Task: estimate the HSE12s result for Au2CdSiTe4 (space group I-42m).
Answer: volume of the conventional unit cell 490.7 Å³ and number of atoms in the cell 16